{"compound": "K3Eu(PO4)2", "space_group": "P21/m", "method": "r2SCAN shifted to the HSE06 gap", "refractive index n (λ → ∞)": 1.66, "ion-clamped dielectric constant": 2.74, "index of refraction n for 589 nm light": 1.70, "long-wavelength Δn": 0.057, "birefringence at 589 nm": 0.093, "Abbe coefficient": 12}
{"compound": "ScTlCl4", "space_group": "P2/c", "method": "r2SCAN+rVV10 shifted to the HSE06 gap", "refractive index n (λ → ∞)": 1.88, "ion-clamped dielectric constant": 3.54, "index of refraction n for 589 nm light": 1.93, "long-wavelength Δn": 0.066, "birefringence at 589 nm": 0.078, "Abbe coefficient": 24}